magnesium cadmium telluride (MgCd3Te4) [Amm2]
functional: PET-MAD-S 1.6 (machine-learned potential)
cell volume V: 556.5 Å³
number of formula units Z: 2

intermetallic PdAg [P21/m]
functional: PBEsol
cell volume V (4 atoms): 62.20 Å³
volume per atom: 15.55 Å³

magnesium manganese nitride (MgMnN2) [Pnma]
functional: r2SCAN
cell volume V (16 atoms): 171.8 Å³
volume per atom: 10.74 Å³

intermetallic NbTa2Mo [F-43m]
functional: HISS
cell volume V (Z = 4): 274.6 Å³
volume per atom: 17.16 Å³

VOCl2 [Imm2]
functional: r2SCAN+U+rVV10
cell volume V: 149.0 Å³
number of formula units Z: 2

Nb2Ni2Zn3 [C2/m]
functional: SevenNet-l3i5 (machine-learned potential)
cell volume V (14 atoms): 201.9 Å³
volume per atom: 14.42 Å³

cobalt zinc silicide (Co2ZnSi2) [P4/mbm]
functional: MACE-MPA-0 (machine-learned potential)
cell volume V: 116.8 Å³
number of formula units Z: 2

niobium silicide (Nb3Si2) [P4/mbm]
functional: PBEsol
cell volume V: 155.9 Å³
number of formula units Z: 2

CdZn2S2Se [P3m1]
functional: PBEsol
cell volume V (Z = 1): 131.9 Å³
volume per atom: 21.98 Å³

PbZn2SeTe2 [Cm]
functional: PBEsol
cell volume V: 716.9 Å³
number of atoms in the cell: 24

magnesium manganese selenide (MgMn3Se4) [Pmn21]
functional: r2SCAN+rVV10
cell volume V (Z = 2): 401.1 Å³

MgPt2Ga [I4/mmm]
functional: PET-OMat-S (machine-learned potential)
cell volume V: 123.0 Å³
number of atoms in the cell: 8
volume per atom: 15.38 Å³

iridium monoboride [Cmcm]
functional: r2SCAN
cell volume V: 91.84 Å³
number of atoms in the cell: 8

SnGe3Si6 [Imm2]
functional: PBEsol
cell volume V: 440.1 Å³
number of formula units Z: 2

intermetallic Sr3PtSn3 [C2/m]
functional: r2SCAN
cell volume V: 849.5 Å³
number of formula units Z: 4

CsKFe2Si2O8 [P21]
functional: r2SCAN+U+rVV10
cell volume V: 431.8 Å³
number of atoms in the cell: 28